Crystal, Symmetry, Theory, Result
tetragonal ZnLiPt₂, P4/mmm, r²SCAN, conventional cell volume (4 atoms) 53.23 Å³; volume per atom 13.31 Å³
orthorhombic Li₅NBr₂, Immm, r²SCAN, unit cell volume 275.8 Å³; number of formula units Z 2
MgInZr8Au2, I4/mmm, r²SCAN, unit cell volume 527.6 Å³; number of atoms in the cell 24
Ga3AlP2As2, Amm2, r²SCAN, volume of the conventional unit cell 344.3 Å³; number of formula units Z 2
trigonal Sc₂YN₃, P-3m1, SevenNet-l3i5 (machine-learned potential), unit cell volume 151.3 Å³; number of formula units Z 2
trigonal HfSrN₂O₈, P-3, MACE-MPA-0 (machine-learned potential), conventional cell volume (Z = 1) 144.9 Å³
tetragonal Li₂KPTe₄, I-42m, r²SCAN+rVV10, cell volume 493.3 Å³; number of formula units Z 2
Ba2CuAu, R3m, LDA, cell volume (hexagonal axes) 416.5 Å³; number of formula units Z 3
tetragonal Zr₂CuAs₃, P-4m2, N12, unit cell volume (Z = 1) 104.9 Å³; volume per atom 17.49 Å³
cubic ordered Mg₀.₁₂₅Zn₀.₈₇₅Se, F-43m, r²SCAN+rVV10, unit cell volume (64 atoms) 1464 Å³
trigonal Ga₆As₅Sb, P3m1, GFN1-xTB (tight binding), unit cell volume (12 atoms) 299.1 Å³
hexagonal AlScCd₄O₇, P6₃/mmc, r²SCAN, volume of the unit cell (26 atoms) 361.9 Å³